CaCr2O4 (space group Fd-3m) was studied in r2SCAN+U, where its conventional cell volume (56 atoms) equals 656.9 Å³.
Within SCAN+rVV10, MoHf₃C₂Si₂ (space group P3m1, No. 156) is found to have a conventional cell volume (Z = 1) of 115.3 Å³ and a volume per atom of 14.42 Å³.
Within r2SCAN, Ta3Ga3B (space group Imm2) is found to have a conventional cell volume of 204.4 Å³, a number of formula units Z of 2 and a volume per atom of 14.60 Å³.
Within r2SCAN+rVV10, Cd₃Na₂Br₈ (space group C2/m, No. 12) is found to have a conventional cell volume of 749.1 Å³ and a number of atoms in the cell of 26.
HgKRbTe (space group F4̄3m, No. 216) was studied in PET-MAD-S 1.6 (machine-learned potential), where its conventional cell volume equals 604.9 Å³, its number of atoms in the cell equals 16 and its volume per atom equals 37.80 Å³.
delta-PbCsI₃ was studied in r2SCAN, where its conventional cell volume equals 933.6 Å³, its number of formula units Z equals 4 and its volume per atom equals 46.68 Å³.
Within AM05, In3Al2BN6 (space group Cm) is found to have a conventional cell volume (Z = 2) of 289.3 Å³ and a volume per atom of 12.05 Å³.
cubic SnSrO₃ (space group Pm3̄m, No. 221) was studied in PBEsol, where its conventional cell volume (5 atoms) equals 66.95 Å³.
Within PET-OMat-S (machine-learned potential), GaSc₆YN₈ (space group C2/m, No. 12) is found to have a conventional cell volume of 377.3 Å³ and a number of formula units Z of 2.
TbLaLi₂O₂Se₂ (space group P4mm, No. 99) was studied in r2SCAN, where its conventional cell volume (8 atoms) equals 144.1 Å³.
Within r2SCAN, Ag2BeGeSe4 (space group I-4) is found to have a conventional cell volume (Z = 2) of 368.2 Å³ and a volume per atom of 23.01 Å³.
NiFe (space group Pm3̄m, No. 221) was studied in r2SCAN, where its conventional cell volume equals 22.95 Å³, its number of formula units Z equals 1 and its volume per atom equals 11.47 Å³.
Within SevenNet-0 (machine-learned potential), NaLiNb2O6 (space group R3) is found to have a conventional cell volume (hexagonal axes) of 376.7 Å³ and a number of formula units Z of 3.
GaSb was studied in PBE, where its conventional cell volume equals 240.2 Å³, its number of formula units Z equals 4 and its volume per atom equals 30.03 Å³.
FeB-type MnB (space group Pnma) was studied in r2SCAN, where its conventional cell volume equals 66.56 Å³, its number of formula units Z equals 4 and its volume per atom equals 8.320 Å³.
KBiRu2O6 (space group P4/mmm) was studied in r2SCAN, where its conventional cell volume equals 120.8 Å³ and its number of formula units Z equals 1.